DFT results

Calculations on alpha-NaO3V with revPBE+D3 yield a unit cell volume (40 atoms) of 554.0 Å³ and a volume per atom of 13.85 Å³.

Calculations on AsClFe2 in P-6m2, no. 187 with PET-OMat-S (machine-learned potential) yield a volume of the unit cell (4 atoms) of 68.43 Å³.

Calculations on KCdZn2(BO3)2F in P-31c with r²SCAN yield a unit cell volume of 330.2 Å³, a number of formula units Z of 2 and a volume per atom of 12.70 Å³.

Calculations on GaMnNi2 in C2/m, no. 12 with r²SCAN yield a conventional cell volume of 478.8 Å³ and a number of formula units Z of 10.

With MACE-MPA-0 (machine-learned potential), we obtain for half-Heusler NiSbTi a cell volume (12 atoms) of 207.0 Å³.

Calculations on GaMnO8P2 in P-1, no. 2 with r2SCAN+U yield a unit-cell volume (Z = 1) of 127.4 Å³.

Calculations on MoOs3 in Pmmn, no. 59 with r2SCAN+SOC yield a unit-cell volume (8 atoms) of 115.1 Å³ and a volume per atom of 14.39 Å³.

Calculations on NZP-type CaO24P6Ti4 with PET-OMAD-S (machine-learned potential) yield a unit cell volume (hexagonal axes) of 1364 Å³ and a number of atoms in the cell of 105.

With GGA-PBEsol, we obtain for SbSe7Sr2Y6 in Fm-3m, no. 225 a unit cell volume (Z = 4) of 1604 Å³.

With r2SCAN+rVV10, we obtain for K2AgSbCl6 in P21/c a unit cell volume of 541.8 Å³ and a number of formula units Z of 2.

Calculations on CaCl6K2V in P2_1/c, no. 14 with GGA-PBE yield a volume of the unit cell of 535.0 Å³, a number of atoms in the cell of 20 and a volume per atom of 26.75 Å³.

With GGA-PBEsol, we obtain for NbO5V in P4/nmm, no. 129 a unit cell volume (Z = 2) of 186.1 Å³ and a volume per atom of 13.30 Å³.

Calculations on Al2AuTi3 in P4/mmm, no. 123 with MACE-MPA-0 (machine-learned potential) yield a cell volume V of 98.88 Å³, a number of atoms in the cell of 6 and a volume per atom of 16.48 Å³.

With MS1, we obtain for SeSn3Te2 in P-3m1, no. 164 a volume of the unit cell of 179.7 Å³, a number of atoms in the cell of 6 and a volume per atom of 29.96 Å³.

Calculations on B2O3 in Imm2 with r²SCAN yield a unit cell volume (Z = 2) of 73.60 Å³ and a volume per atom of 7.360 Å³.

With HSE06, we obtain for Cs2TeS2 in Cmc21 a cell volume (Z = 4) of 759.6 Å³.

With r2SCAN+rVV10, we obtain for TlSe-type GaInTe2 in I4/mcm, no. 140 a cell volume of 475.9 Å³ and a number of formula units Z of 4.

Calculations on NTi2 in R-3m, no. 166 with PET-OMat-S (machine-learned potential) yield a volume of the unit cell (hexagonal axes, 9 atoms) of 113.3 Å³.

With GGA-PBEsol, we obtain for Co4GaTi3 in R-3m, no. 166 a unit-cell volume (hexagonal axes) of 297.4 Å³ and a number of formula units Z of 3.

With PBEsol+D3(BJ)-ATM+SOC, we obtain for AgKPo in P4/nmm, no. 129 a unit cell volume (6 atoms) of 177.0 Å³.

With GGA-PBEsol, we obtain for B3Ru3Ta4 in P6_3mc, no. 186 a unit-cell volume of 255.8 Å³, a number of formula units Z of 2 and a volume per atom of 12.79 Å³.

With GFN1-xTB (tight binding), we obtain for CSi5Sn4 in R3m, no. 160 a unit cell volume (hexagonal axes, Z = 3) of 687.5 Å³ and a volume per atom of 22.92 Å³.

Calculations on CCo2GaY in Cmcm, no. 63 with r²SCAN yield a volume of the conventional unit cell (Z = 4) of 273.6 Å³.

Calculations on TaTi2MoCo2 in Fmm2 with GGA-PBEsol yield a volume of the conventional unit cell of 340.2 Å³ and a number of atoms in the cell of 24.